- CuMgAs (P63mc, no. 186), (10-10) surface plane, slab thickness = 7.1 Å: r2SCAN meta-GGA surface energy 1.10 J/m2
- CaNiGe2 (Cmcm), (100) surface, no spin: r2SCAN meta-GGA surface energy 1.05 J/m2
- NbTi2C3 (P-3m1, no. 164), (01-12) surface plane: r2SCAN meta-GGA surface energy 1.61 J/m2
- CoZrSi (P21/m, no. 11), (010) surface plane, slab thickness = 5.7 Å: MACE-MPA-0 (machine-learned potential) surface energy 2.28 J/m2
- MoTa3 (I4/mmm, no. 139), (100) surface plane, slab thickness = 4.6 Å: HSE06 hybrid DFT (remark: doubtful: it includes the strain energy of another functional's geometry) surface energy 2.78 J/m2
- GaZn2CuTe4 (I-42m, no. 121), (101) surface plane: r2SCAN meta-GGA surface energy 0.44 J/m2
- PtTl2Cl5Br (I4mm, no. 107), (100) surface plane, slab thickness = 6.9 Å: MACE-MPA-0 (machine-learned potential) surface energy 0.07 J/m2
- BeTe (P63mc), (11-21) surface: r2SCAN meta-GGA (remark: may be polar) surface energy 0.58 J/m2
- InNi2U (Fm-3m, no. 225), (110) surface plane, slab thickness = 9.0 Å: PET-OMat-S (machine-learned potential) surface energy 1.18 J/m2
- LiGdTe2 (R-3m), (0001) surface: r2SCAN meta-GGA (remark: may be polar) surface energy 0.67 J/m2
- CdO (Fm-3m), (001) surface, 21.2 Å film: r²SCAN+D4 surface energy 0.92 J/m2 [experiment: CdO (Fm-3m): mean surface energy = 0.5 J/m² (rough surface enthalpy from heat of dissolution of powder, heat of solution calorimetry)]
- C10H12CuN4O4 (P21/c, no. 14), (010) surface plane, H-terminated, with C, H, C, H, C and N beneath: r²SCAN+rVV10 surface energy 0.14 J/m2
- AlCu2Sc3 (P4/mmm, no. 123), (101) surface plane, slab thickness = 12.3 Å: DFT (PBEsol) surface energy 1.74 J/m2
- epsilon-Bi2O3 (Pccn), (100) surface, ending in Bi over O: r2SCAN meta-GGA surface energy 0.21 J/m2
- PdHfAs (P-62m, no. 189), (10-10) surface plane, slab thickness = 17.2 Å: DFT (PBEsol) surface energy 1.76 J/m2
- Ta2SrH6 (Fd-3m, no. 227), (311) surface plane: r2SCAN meta-GGA surface energy 1.04 J/m2